Calculated properties

orthorhombic ordered CdSe$_{0.25}$S$_{0.75}$ (space group Pmn2$_1$) by DFT (r2SCAN) => lattice thermal conductivity along the most conductive direction at room temperature (BTE, r2SCAN) 8.89 W/(m K)
trigonal CdHfN$_2$ (space group P3m1) by DD-r2SCANH with spin-orbit coupling => offset of the lowest direct gap above the band gap computed with DD-r²SCANH 0.00 eV
cubic SrBi$_3$ (space group Pm-3m) by DFT (r2SCAN) => electron-phonon coupling strength 1.38, share of the total EPC constant due to the three lowest-frequency phonon branches 59 %, SC transition temperature (Tc) 4.8 K, superconducting critical temperature T$_c$ (anisotropic calculation) 4.9 K, Tc (McMillan) 4.6 K, Tc (Allen-Dynes) 5.1 K [experiment: superconducting temperature = 5.62 K (L1_2)]
trigonal La$_3$PSe$_2$ (space group P-3m1) by r2SCAN+rVV10 => g(E$_F$) 0.44 per eV per atom